[DFT (r2SCAN)] Ti3BBi (P63/mmc, #194): unscreened free-carrier plasma energy ħω_p = 2.02 eV, lowest plasmon frequency = 17.78 eV, opaque-surface solar absorptance α_sol = 46 %, daylight transmission at 10 nm thickness = 34 %, hyperbolic window width = 0.00 eV, interband ε2 averaged over 800–2500 nm = 42
[DFT (r2SCAN)] beta-Al2TiO5 (Cmcm), at 300 K: cubic-to-harmonic force ratio in percent at classical thermal displacements = 12, percentage contribution of four-phonon processes to the scattering of heat-carrying phonons = 8, 100 × κC/(κP + κC) = 7
[DFT (r2SCAN)] TaB2 (tantalum boride) (I41/amd, #141): SC transition temperature (mu star = 0.10) = 13 K, SC transition temperature (mu star = 0.16) = 7.0 K
[DFT (r2SCAN)] Sr3CaU2N6 (C2/m): volume per atom = 16.4 Å³/atom